Formula & Symmetry & Functional & Result \\
\hline
orthorhombic AmTaO$_2$N & Ama2 & r2SCAN & average Bader charge of Am 1.68 e; average Bader charge of Ta 2.72 e; average Bader charge of O -1.37 e; average Bader charge of N -1.66 e \\
orthorhombic W$_2$RhB$_2$ & Immm & r2SCAN & average Bader charge of W 0.96 e; average Bader charge of Rh -0.68 e; average Bader charge of B -0.62 e \\